At the r²SCAN+rVV10 level, monoclinic tantalum tetraiodide (TaI4) (C2/m) shows an energy above the ground-state hull of 9 meV/atom, a cohesive energy E_c of 3.35 eV atom⁻¹, a density of 6.33 g/cm3 and an E_form (SOC) of -0.511 eV atom⁻¹.
According to r²SCAN+SOC, monoclinic C4H14Li2O12P4 (C2/c) has a VB spin splitting of 0.00 meV, a valence-band spin-splitting coefficient α of 0.00 eV Å, a spin splitting of the conduction band of 0.00 meV and a SOC-induced spin-splitting parameter α (conduction band) of 0.00 eV Å.
At the r²SCAN+SOC level, electrons as charge carriers in tetragonal Ag2BeSnS4 (I-4) shows a maximum PF/τ at 300 K of 1.8 ×10¹⁰ W/(m K² s), a maximum PF/τ at 600 K of 7.0 ×10¹⁰ W/(m K² s) and a maximum PF/τ at 900 K of 13 ×10¹⁰ W/(m K² s).
At the r2SCAN level, orthorhombic YZrGa3 (Cmcm) shows a density of states at the Fermi level of 0.39 per eV per atom.